Simulation summary

When B_i in melt-quenched amorphous O63.64Zr18.18Al18.18 (mean over sites) is calculated with HSE06 (remark: this method missed its lab check; a learned potential made the glass; only 3 of 6 sites gave a value), the vertical trap level above the valence band edge for q = +2 → +3 is 2.40 eV and the Ec − E_vert(+2→+3) is 2.99 eV.

We ran HSE06 on interstitial Mg in amorphous Ga2O3 (mean over sites) (remark: this method missed its lab check; a learned potential made the glass; only 2 of 6 sites gave a value) and found that its vertical trap level above the valence band edge for q = 0 → +1 is 1.57 eV and its Ec − E_vert(0→+1) is 2.25 eV.

We ran HSE06 on Ce_Si in melt-quenched amorphous O66.67Hf16.67Si16.67 (mean over sites) (remark: this method missed its lab check; a learned potential made the glass; only 1 of 6 sites gave a value) and found that its vertical trap level above the valence band edge for q = 0 → +1 is -0.35 eV and its Ec − E_vert(0→+1) is 6.20 eV.

When Ag_i in melt-quenched amorphous O60Al40 (mean over sites) is calculated with HSE06 (remark: this method missed its lab check; a learned potential made the glass; often inside a band), the vertical trap level above the valence band edge for q = 0 → -1 is 5.44 eV and the Ec − E_vert(0→-1) is 0.03 eV.

We ran HSE06 on Bi_Si in melt-quenched amorphous N57.14Si42.86 (mean over sites) (remark: this method missed its lab check in oxides; a learned potential made the glass; only 3 of 6 sites gave a value) and found that its vertical trap level above the valence band edge for q = 0 → +1 is 0.18 eV and its Ec − E_vert(0→+1) is 4.01 eV.

When Si on Hf's site in amorphous La2Hf2O7 (mean over sites) is calculated with HSE06 (remark: this method missed its lab check; a learned potential made the glass; only 1 of 6 sites gave a value), the vertical trap level above the valence band edge for q = -1 → 0 is 2.98 eV and the Ec − E_vert(-1→0) is 2.39 eV.

We ran HSE06 on electrons trapped by the film itself in amorphous Ge2As3Se5 (mean over sites) (remark: this method missed its lab check; a learned potential made the glass; often inside a band) and found that its vertical trap level above the valence band edge for q = -1 → -2 is 1.64 eV and its Ec − E_vert(-1→-2) is 0.07 eV.

We ran HSE06 on O_i in melt-quenched amorphous O63.64La18.18Si18.18 (mean over sites) (remark: this method missed its lab check; a learned potential made the glass; only 3 of 6 sites gave a value) and found that its vertical trap level above the valence band edge for q = -2 → -1 is 0.29 eV and its Ec − E_vert(-2→-1) is 5.63 eV.

When Ba_Sr in melt-quenched amorphous O60Sr20Ti20 (mean over sites) is calculated with HSE06 (remark: this method missed its lab check; a learned potential made the glass), the vertical trap level above the valence band edge for q = +1 → 0 is 2.36 eV and the Ec − E_vert(+1→0) is 2.49 eV.

We ran HSE06 on C on Al's site in amorphous Al3O3N (mean over sites) (remark: this method missed its lab check in oxides; a learned potential made the glass; only 2 of 6 sites gave a value) and found that its vertical trap level above the valence band edge for q = +1 → 0 is 4.50 eV and its Ec − E_vert(+1→0) is -0.19 eV.

When As_O in melt-quenched amorphous O66.67Si33.33 (mean over sites) is calculated with HSE06 (remark: this method missed its lab check; a learned potential made the glass; HSE06 spreads holes too much in silica), the vertical trap level above the valence band edge for q = +1 → 0 is 4.85 eV, the Ec − E_vert(+1→0) is 2.64 eV, the vertical trap level above the valence band edge for q = 0 → +1 is 1.25 eV, the Ec − E_vert(0→+1) is 6.24 eV, the vertical trap level above the valence band edge for q = 0 → -1 is 6.05 eV and the Ec − E_vert(0→-1) is 1.44 eV.